* orthorhombic InAu3Ca2 [#69]: DFT-r2SCAN PDOS(EF) of calcium 3d orbitals per eV per atom of Ca 0.36, PDOS(EF) of gold 5d orbitals per eV per atom of Au 0.066, PDOS(EF) of indium 5s orbitals per eV per atom of In 0.055, PDOS(EF) of indium 5p orbitals per eV per atom of In 0.99
* orthorhombic Sn2CaTe4 [#63]: r²SCAN+rVV10 PDOS(EF) of calcium 3d orbitals per eV per atom of Ca 0.015, PDOS(EF) of tin 5s orbitals per eV per atom of Sn 0.029, PDOS(EF) of tin 5p orbitals per eV per atom of Sn 0.035, PDOS(EF) of tellurium 5s orbitals per eV per atom of Te 0.006, PDOS(EF) of tellurium 5p orbitals per eV per atom of Te 0.068